Computed values

1. rhombohedral ErLi2CsI6 (R-3, #148): r²SCAN+rVV10 shifted to the HSE06 gap (remark: 4f levels left out) direct absorption onset at α = 1 μm⁻¹ 4.64 eV, computed E_onset − Eg 0.24 eV, direct absorption onset at α = 10 μm⁻¹ 4.75 eV, linear absorption coefficient (direct transitions, 589 nm) 0.00 per μm, ideal PCE at 0.5 μm absorber thickness (direct transitions only) 0.0 %
2. C4H4Li2O6 (P21/c): r²SCAN with spin–orbit coupling energy separation of the spin-split valence bands 0.00 meV, VB spin-splitting coefficient α 0.00 eV Å, spin splitting of the conduction band 0.00 meV, CB spin-splitting coefficient α 0.00 eV Å
3. monoclinic VRu2O6 (P2_1/c, #14): r²SCAN+U ρ_calc 6.24 g/cm³
4. cubic ordered Mg0.75Zn0.25Te (P-43m, #215): r²SCAN+rVV10 electric field gradient Vzz at Mg 0.30 ×10²¹ V/m², electric field gradient asymmetry η at the magnesium nucleus 0.00, Mg quadrupolar coupling magnitude 1.46 MHz, highest pure quadrupole resonance frequency of magnesium 0.439 MHz, electric field gradient Vzz at Zn 0.00 ×10²¹ V/m², electric field gradient Vzz at Te 12.7 ×10²¹ V/m²
5. monoclinic FeCoSe4 (P2_1/c, #14): DFT (r2SCAN) mean atoms-in-molecules (AIM) basin volume for Co 11.0 Å3, mean atoms-in-molecules (AIM) basin volume for Fe 10.5 Å3, mean atoms-in-molecules (AIM) basin volume for Se 19.4 Å3
6. triclinic RuP2O7 (P-1, #2): DFT (r2SCAN) vibrational Helmholtz energy A_vib at 50 K 97 meV atom⁻¹, vibrational Helmholtz energy A_vib at 100 K 96 meV atom⁻¹, vibrational Helmholtz energy A_vib at 200 K 90 meV atom⁻¹, vibrational Helmholtz energy A_vib at 298 K 78 meV atom⁻¹, vibrational Helmholtz energy A_vib at 600 K 11 meV atom⁻¹, vibrational Helmholtz energy A_vib at 1000 K -127 meV atom⁻¹
7. monoclinic RhRuNi2 (Cm, #8): DFT (r2SCAN) mean atoms-in-molecules (AIM) basin volume for Ni 10.4 Å3, mean atoms-in-molecules (AIM) basin volume for Ru 13.7 Å3, mean atoms-in-molecules (AIM) basin volume for Rh 13.9 Å3
8. trigonal dimanganese nitride (P-31m, #162): MACE-MPA-0 (machine-learned potential) mean atomic volume 9.8 Å³/atom
9. defect chalcopyrite Al2HgS4: DFT (r2SCAN) square root of the per-axis mean-square displacement (MSD) of Hg at 298 K 0.140 angstrom, square root of the per-axis mean-square displacement (MSD) of Al at 298 K 0.102 angstrom, square root of the per-axis mean-square displacement (MSD) of S at 298 K 0.107 angstrom
10. rhombohedral NpAc3Na4S8 (R-3m, #166): r²SCAN+rVV10 electric field gradient Vzz at Ac 13.2 ×10²¹ V/m², electric field gradient asymmetry η at the actinium nucleus 0.34
11. tetragonal trivanadium heptoxide (I4/mmm, #139): r²SCAN+U mean atomic volume 11.6 Å³/atom
12. alpha-boron suboxide: diffusion Monte Carlo on cohesion (with LDA's fixed nodes) diffusion Monte Carlo cohesive energy 6.31 eV/atom
13. monoclinic Na3SnSiO7B (P2_1/m, #11): DFT (r2SCAN) enthalpy of formation -2.36 eV/atom
14. Mg2Zn (Pnnm): DFT (r2SCAN) net magnetization 0.00 Bohr magnetons per atom
15. orthorhombic ZnCaSrP2 (Cmc2_1, #36), O_{P}, site 4a at 0 0.42 0.8: hybrid DFT (HSE06) (remark: further charges may be stable) (+/0) defect level above the top of the valence band 0.97 eV, (+/0) defect level below the bottom of the conduction band 0.03 eV
16. PdCu2Au9 (P4/mmm): DFT (r2SCAN) electric field gradient Vzz at Cu -0.05 ×10²¹ V/m², electric field gradient asymmetry η at the copper nucleus 0.00, Cu quadrupolar coupling magnitude 0.259 MHz, highest pure quadrupole resonance frequency of copper 0.130 MHz